DFT results

When Gd₂Ni₂O₅ (space group Pbam) is calculated with r2SCAN+U, the cell volume is 428.8 Å³ and the number of atoms in the cell is 36.
We ran OFR2 on TiPd (space group P4/nmm) and found that its cell volume (Z = 2) is 61.83 Å³.
When Y₂Cu₂Te (space group P6̄m2) is calculated with r²SCAN, the cell volume is 115.9 Å³, the number of atoms in the cell is 5 and the volume per atom is 23.18 Å³.
We ran r²SCAN on CdZnSSe (space group P2/m) and found that its cell volume is 158.0 Å³, its number of atoms in the cell is 8 and its volume per atom is 19.75 Å³.
We ran PET-OMAD-S (machine-learned potential) on SnGe2S2Te (space group P3m1) and found that its cell volume is 138.2 Å³, its number of formula units Z is 1 and its volume per atom is 23.03 Å³.
We ran MACE-MPA-0 (machine-learned potential) on TaTi₂C (space group P6₃/mmc) and found that its cell volume (8 atoms) is 112.7 Å³ and its volume per atom is 14.09 Å³.
We ran PBEsol on TaWAs₂ (space group Pmn2₁) and found that its cell volume (Z = 2) is 133.9 Å³ and its volume per atom is 16.73 Å³.
When Zr₃PtGa₅ (space group P6̄2m) is calculated with SCAN+rVV10, the cell volume is 153.2 Å³ and the number of atoms in the cell is 9.